Crystal	Space group	Theory	Formation energy [eV/atom]	expt.
rock-salt TiN	-	r2SCAN	-1.95	formation enthalpy -338 kJ/mol (rock-salt (B1), 293 K)
Ni2P3S	Pm	r2SCAN	-0.41	-
SrSnGe	P6̄m2, no. 187	PET-OMat-S (machine-learned potential)	-0.42	-
AgBiP₂S₆	R3, no. 146	r²SCAN+rVV10	-0.35	-
Fe3Sn	Fm-3m	PBEsol	0.04	-
HoIrB₂	Pnma, no. 62	PBE	-0.75	-
Ba₂CuTeO₆	C2/m, no. 12	r2SCAN	-2.00	-
NbMoN	P4/nmm, no. 129	PBE	-0.77	-
NaLuTe₂	R3̄m, no. 166	r²SCAN+rVV10	-1.49	-
CdAlSiAs₃	C222₁, no. 20	r²SCAN+rVV10	-0.31	-
KNaCa2(CO3)2F2	P-3m1	HSE06	-2.38	-
K₂NaNbO₄	P2₁/m, no. 11	r2SCAN	-2.39	-
CsNaCO₃	C222₁, no. 20	r2SCAN	-1.83	-
half-Heusler HfCoSb	F-43m	r2SCAN	-0.70	-
rutile MnF₂	-	r²SCAN+U+rVV10	-2.94	formation enthalpy -794.96 kJ/mol (298 K)
beta-HfNCl	-	r²SCAN+D4	-2.19	-